Computed values

HfTe (space group #187)
functional: HSE12s
unit cell volume (Z = 1): 46.43 Å³

perovskite KMgF3
functional: DFT-PBEsol
volume of the unit cell: 63.26 Å³
number of formula units Z: 1

Fe4GeSi3 (space group #146)
functional: PET-OMat-S (machine-learned potential)
volume of the conventional unit cell (hexagonal axes): 272.9 Å³
number of atoms in the cell: 24

BaTa3O8 (space group #12)
functional: BEEF-vdW
volume of the unit cell (24 atoms): 439.9 Å³

SrPdMnSi2 (space group F222)
functional: DFT-r2SCAN
remark: doubtful
unit cell volume: 373.3 Å³
number of formula units Z: 4

Bi3SbS6 (space group #26)
functional: r2SCAN+rVV10
unit cell volume (Z = 2): 499.2 Å³
volume per atom: 24.96 Å³

RhCu (space group P-6m2)
functional: MACE-MPA-0 (machine-learned potential)
unit cell volume: 26.62 Å³
number of formula units Z: 1

wurtzite BeTe (space group #186)
functional: SevenNet-0 (machine-learned potential)
cell volume V (Z = 2): 91.19 Å³